DFT results

We ran r2SCAN with HSE06 band edges on substitutional Nb on the W site in scheelite CaO4W (remark: further charges may be stable) and found that its spectral width of the emission at T = 300 K (e⁻ capture, initial q = 0) is 0.70 eV.
When a (010)-oriented NiPt5 surface in Cmmm (outermost layer 2 Pt, subsurface NiPt) is calculated with r²SCAN, the mean tensile surface stress (τ11 + τ22)/2 is 3.2 N/m.
When the O vacancy in Al2O7Si2 in C2/c (crystallographic site 8f, atomic coordinates (0.21, 0.42, 0.11)) is calculated with r2SCAN with HSE06 band edges (remark: further charges may be stable), the (+2/0) transition level above the valence band is 3.48 eV and the (+2/0) transition level below the conduction band is 3.70 eV.
When PPd3Sn2 in Cmc2_1 is calculated with r²SCAN, the interband ε2 at 3 eV is 15 and the interband ε2 at 5 eV is 7.0.